Computed values

| compound | space group | functional | result |
|---|---|---|---|
| Ta5W | Cmmm | r2SCAN meta-GGA | volume of the unit cell 211.6 Å³; number of atoms in the cell 12; volume per atom 17.64 Å³ |
| CrNb₂TaW₄ | R3̄m | DFT (PBEsol) | volume of the unit cell (hexagonal axes) 379.0 Å³; number of atoms in the cell 24 |
| Ac₂BiCs₂Li₄Sb₃ | Cm | SOGGA | volume of the unit cell 784.0 Å³; number of formula units Z 2 |
| AlGaSb₂ | P2/m | DFT (PBEsol) | volume of the unit cell 235.2 Å³; number of atoms in the cell 8 |
| Au₂Cu₂In₃Sn | Pmm2 | DFT (PBEsol) | volume of the unit cell 152.3 Å³; number of atoms in the cell 8 |
| As₃Ga₈PSb₄ | R3̄m | DFT (PBEsol) | volume of the unit cell (hexagonal axes) 988.0 Å³; number of formula units Z 3 |
| Hg₈Mg₇O₁₆Rh | C2/m | r²SCANh | volume of the unit cell (Z = 2) 841.0 Å³ |
| AsBr₃CaEu₂ | P4/mmm | r²SCAN+rVV10 | volume of the unit cell (7 atoms) 219.0 Å³ |
| KMnC3N3 | Fm-3m | SevenNet-0 (machine-learned potential) | volume of the unit cell (64 atoms) 1017 Å³; volume per atom 15.90 Å³ |
| FFr₂H₃Ni | Fmm2 | DFT (PBEsol) | volume of the unit cell 642.5 Å³; number of formula units Z 4 |
| Mg₂ScZn₃ | P4/mmm | r2SCAN meta-GGA | volume of the unit cell (6 atoms) 105.8 Å³; volume per atom 17.64 Å³ |
| HfTi3Cu2 | P4mm | r²SCAN+SOC | volume of the unit cell 96.05 Å³; number of formula units Z 1 |
| Bi₅In₅La₂ | C2/m | r²SCAN+rVV10 | volume of the unit cell 729.6 Å³; number of atoms in the cell 24 |
| AlCo₂Ni | P4/mmm | DFT (PBEsol) | volume of the unit cell (4 atoms) 43.86 Å³ |
| AgO₄Re | I4₁/a | DFT (PBEsol) | volume of the unit cell (Z = 4) 322.9 Å³ |
| K₂Li₆Pd | P3̄m1 | r2SCAN meta-GGA | volume of the unit cell (9 atoms) 265.3 Å³ |
| Ba₅BiO₂Sb | P4/mmm | r²SCAN+rVV10 | volume of the unit cell 301.8 Å³; number of formula units Z 1; volume per atom 33.53 Å³ |
| CaP2 | Pna21 | r2SCAN meta-GGA | volume of the unit cell (12 atoms) 301.6 Å³ |
| LiSe₂Zr | P3̄m1 | TM | volume of the unit cell 77.98 Å³; number of formula units Z 1; volume per atom 19.50 Å³ |
| Lu3BiO6 | R-3 | r2SCAN meta-GGA | volume of the unit cell (hexagonal axes) 885.0 Å³; number of atoms in the cell 60 |
| rock-salt CTi | Fm3̄m | DFT (PBEsol) | volume of the unit cell 79.39 Å³; number of formula units Z 4 |
| La6N2O2Se3S | Cm | r2SCAN meta-GGA | volume of the unit cell (Z = 2) 675.7 Å³ |
| A7 Sb | - | DFT-LDA | volume of the unit cell (hexagonal axes, 6 atoms) 178.6 Å³ |
| NNbZr | P4/nmm | DFT (PBEsol) | volume of the unit cell 84.74 Å³; number of atoms in the cell 6 |
| Bi₂Ga₇P₃Sb₂ | R3m | PET-OMAD-S (machine-learned potential) | volume of the unit cell (hexagonal axes) 1069 Å³; number of atoms in the cell 42 |
| PbGe2C | P3m1 | r²SCAN+rVV10 | volume of the unit cell (Z = 1) 78.86 Å³ |
| Al₂BGa₂Sb₅ | R3m | DFT-LDA | volume of the unit cell (hexagonal axes, 30 atoms) 784.3 Å³; volume per atom 26.14 Å³ |
| Ru | R3̄m | MACE-MPA-0 (machine-learned potential) | volume of the unit cell (hexagonal axes) 125.4 Å³; number of atoms in the cell 9; volume per atom 13.93 Å³ |
| Sb₄Sc₅Te | I4/m | PET-OMat-S (machine-learned potential) | volume of the unit cell 510.9 Å³; number of formula units Z 2 |
| Ni₉O₁₀ | P1̄ | r²SCAN+U | volume of the unit cell 179.0 Å³; number of formula units Z 1 |
| tetragonal zircon BiO₄V | - | DFT (PBE) | volume of the unit cell (24 atoms) 354.5 Å³ |
| BaSnPbO3 | Cc | r2SCAN meta-GGA | volume of the unit cell 517.4 Å³; number of formula units Z 4 |